[PBEsol, with HSE06's band energies] cesium barium bromide (Cs₂BaBr₄) in I4̄2d, No. 122: relative contribution of acoustic phonons to the resistivity for conduction electrons, to the nearest 5 per cent = 5 %, electron transport relaxation time τ_e = 6 fs, electron mobility along the highest-mobility axis (full matrix elements) = 29 cm² V⁻¹ s⁻¹, magnitude of the Seebeck coefficient at an electron concentration of 10¹⁸ cm⁻³ in that model = 360 μV K⁻¹, electron density-of-states effective mass (HSE06) = 0.34 m₀, acoustic scattering fraction of the p-type resistivity ρ_ac/ρ (nearest 5%) = 5 %
[PBEsol, with HSE06's band energies] AlGeSe₃ in R3̄, No. 148, carriers: electrons: relative contribution of acoustic phonons to the resistivity for conduction electrons, to the nearest 5 per cent = 5 %, electron density-of-states effective mass (HSE06) = 0.18 m₀
[PBEsol, with HSE06's band energies] cadmium beryllium sulfide (Cd₃BeS₄) in I4̄2m, No. 121: relative contribution of acoustic phonons to the resistivity for conduction electrons, to the nearest 5 per cent = 0.00 %, electron transport relaxation time τ_e = 41 fs, electron mobility along the highest-mobility axis (full matrix elements) = 330 cm² V⁻¹ s⁻¹, magnitude of the Seebeck coefficient at an electron concentration of 10¹⁸ cm⁻³ in that model = 260 μV K⁻¹, electron density-of-states effective mass (HSE06) = 0.21 m₀, acoustic scattering fraction of the p-type resistivity ρ_ac/ρ (nearest 5%) = 10 %